Simulation summary

crystal; symmetry; method; result
Cu₅Ga₆; #71; r2SCAN; "interband ε2 (0.5 eV) 95; interband ε2 (0.75 eV) 61; interband ε2 (1 eV) 49; interband ε2 (1.25 eV) 56; interband ε2 (1.5 eV) 49; interband ε2 (2 eV) 29"
BaCaInGa; F-43m; r2SCAN; "interband ε2 (0.5 eV) 85; interband ε2 (0.75 eV) 28; interband ε2 (1 eV) 20; interband ε2 (1.25 eV) 17; interband ε2 (1.5 eV) 19; interband ε2 (2 eV) 12"
YAu₂Al₅; #71; r2SCAN; "interband ε2 (0.5 eV) 26; interband ε2 (0.75 eV) 28; interband ε2 (1 eV) 31; interband ε2 (1.25 eV) 30; interband ε2 (1.5 eV) 33; interband ε2 (2 eV) 34"
CsSe₂; #15; r2SCAN+rVV10; "interband ε2 (3 eV) 2.3; interband ε2 (5 eV) 5.1"
YCoNiGe2; I-4m2; r2SCAN; "interband ε2 (0.5 eV) 28; interband ε2 (0.75 eV) 25; interband ε2 (1 eV) 21; interband ε2 (1.25 eV) 15; interband ε2 (1.5 eV) 13; interband ε2 (2 eV) 11"
MgCoZn2; I4/mmm; r2SCAN; "interband ε2 (3 eV) 20; interband ε2 (5 eV) 6.0"
ScIr₇; #225; r2SCAN; "interband ε2 (0.5 eV) 140; interband ε2 (0.75 eV) 113; interband ε2 (1 eV) 55; interband ε2 (1.25 eV) 46; interband ε2 (1.5 eV) 38; interband ε2 (2 eV) 31"
LaZrCu; Cmcm; r2SCAN; "interband ε2 (0.5 eV) 71; interband ε2 (0.75 eV) 55; interband ε2 (1 eV) 34; interband ε2 (1.25 eV) 30; interband ε2 (1.5 eV) 28; interband ε2 (2 eV) 22"
Ti2Be17; P63/mmc; r2SCAN; "interband ε2 (0.5 eV) 60; interband ε2 (0.75 eV) 42; interband ε2 (1 eV) 32; interband ε2 (1.25 eV) 28; interband ε2 (1.5 eV) 25; interband ε2 (2 eV) 18"
Pd₂Au₃Bi₄; #12; r2SCAN; "interband ε2 (0.5 eV) 70; interband ε2 (0.75 eV) 51; interband ε2 (1 eV) 39; interband ε2 (1.25 eV) 31; interband ε2 (1.5 eV) 30; interband ε2 (2 eV) 23"
Zr₂SnSb₂; #127; r2SCAN; "interband ε2 (0.5 eV) 43; interband ε2 (0.75 eV) 32; interband ε2 (1 eV) 23; interband ε2 (1.25 eV) 25; interband ε2 (1.5 eV) 25; interband ε2 (2 eV) 20"
Zr₂NiRu; #123; r2SCAN; "interband ε2 (0.5 eV) 87; interband ε2 (0.75 eV) 59; interband ε2 (1 eV) 34; interband ε2 (1.25 eV) 27; interband ε2 (1.5 eV) 23; interband ε2 (2 eV) 18"
C15 titanium diberyllide; -; r2SCAN; "interband ε2 (0.5 eV) 59; interband ε2 (0.75 eV) 49; interband ε2 (1 eV) 39; interband ε2 (1.25 eV) 28; interband ε2 (1.5 eV) 20; interband ε2 (2 eV) 24"
ScCoNiP₂; #119; r2SCAN; "interband ε2 (3 eV) 12; interband ε2 (5 eV) 9.2"
Ba3AlSb2O9; P-3m1; r2SCAN; "interband ε2 (0.5 eV) 0.00; interband ε2 (0.75 eV) 0.00; interband ε2 (1 eV) 0.00; interband ε2 (1.25 eV) 0.00; interband ε2 (1.5 eV) 0.22; interband ε2 (2 eV) 2.1"
Ba₃Pd₄As₄; #47; r2SCAN; "interband ε2 (0.5 eV) 30; interband ε2 (0.75 eV) 17; interband ε2 (1 eV) 12; interband ε2 (1.25 eV) 9.6; interband ε2 (1.5 eV) 11; interband ε2 (2 eV) 7.8"
rock-salt holmium antimonide; -; r2SCAN+rVV10; "interband ε2 (3 eV) 11; interband ε2 (5 eV) 13"
Mn₂GaC; #160; r2SCAN; "interband ε2 (3 eV) 17; interband ε2 (5 eV) 14"
Nb₂Rh₃Pt; #65; r2SCAN; "interband ε2 (0.5 eV) 61; interband ε2 (0.75 eV) 49; interband ε2 (1 eV) 47; interband ε2 (1.25 eV) 38; interband ε2 (1.5 eV) 42; interband ε2 (2 eV) 39"
CaCu₄Ga; #65; r2SCAN; "interband ε2 (0.5 eV) 54; interband ε2 (0.75 eV) 38; interband ε2 (1 eV) 17; interband ε2 (1.25 eV) 14; interband ε2 (1.5 eV) 12; interband ε2 (2 eV) 6.5"
Nb3Ru3Pd2; Pmmm; r2SCAN; "interband ε2 (3 eV) 25; interband ε2 (5 eV) 12"
YCu₂Zn₂; #139; r2SCAN; "interband ε2 (0.5 eV) 90; interband ε2 (0.75 eV) 41; interband ε2 (1 eV) 35; interband ε2 (1.25 eV) 22; interband ε2 (1.5 eV) 11; interband ε2 (2 eV) 6.8"
Zr₂Be₂Zn; #65; r2SCAN; "interband ε2 (0.5 eV) 29; interband ε2 (0.75 eV) 25; interband ε2 (1 eV) 18; interband ε2 (1.25 eV) 23; interband ε2 (1.5 eV) 34; interband ε2 (2 eV) 20"
Co₂AsTe₂; #194; r2SCAN+rVV10; "interband ε2 (0.5 eV) 22; interband ε2 (0.75 eV) 38; interband ε2 (1 eV) 31; interband ε2 (1.25 eV) 26; interband ε2 (1.5 eV) 33; interband ε2 (2 eV) 16"
Ti2Rh5Au; Pbam; r2SCAN; "interband ε2 (0.5 eV) 53; interband ε2 (0.75 eV) 46; interband ε2 (1 eV) 38; interband ε2 (1.25 eV) 36; interband ε2 (1.5 eV) 41; interband ε2 (2 eV) 41"
CaY2ScSe4; P2/m; r2SCAN; "interband ε2 (3 eV) 1.0; interband ε2 (5 eV) 6.9"
BaPdAl₄; #63; r2SCAN; "interband ε2 (0.5 eV) 81; interband ε2 (0.75 eV) 63; interband ε2 (1 eV) 42; interband ε2 (1.25 eV) 34; interband ε2 (1.5 eV) 27; interband ε2 (2 eV) 21"
MnCu₇; #225; r2SCAN; "interband ε2 (3 eV) 9.1; interband ε2 (5 eV) 7.5"
LaZrNi₈B₂; #191; r2SCAN; "interband ε2 (3 eV) 11; interband ε2 (5 eV) 8.7"
Ag8As; I4/mmm; r2SCAN; "interband ε2 (3 eV) 5.7; interband ε2 (5 eV) 4.0"
RuIrCu; #129; r2SCAN; "interband ε2 (3 eV) 19; interband ε2 (5 eV) 5.9"
V₃Rh₂; #139; r2SCAN; "interband ε2 (0.5 eV) 141; interband ε2 (0.75 eV) 76; interband ε2 (1 eV) 50; interband ε2 (1.25 eV) 33; interband ε2 (1.5 eV) 34; interband ε2 (2 eV) 36"